monoclinic Sr2TmTaO6 in No. 14 by r²SCAN → NN Ta–O separation 1.99 Å, NN Tm–O separation 2.20 Å, NN Sr–O separation 2.52 Å
Fe7Co in Cmmm by r²SCAN → NN Fe–Co separation 2.45 Å, shortest Fe–Fe distance 2.47 Å